DFT results

Sr2Ni4GeSb3 (space group P-4m2) was studied in r²SCAN, where its σ_abs/V for a small spherical nanoparticle in water at λ = 400–700 nm equals 25 μm²/μm³ and its σ_abs/V for a small spherical nanoparticle in water at λ = 700–1350 nm equals 8.3 μm²/μm³.
Cs2NpO2F4 (space group C2/m, monoclinic) was studied in r²SCAN, where its magnetic moment at the Np site equals 0.81 μ_B and its magnetic moment at the O site equals -0.03 μ_B.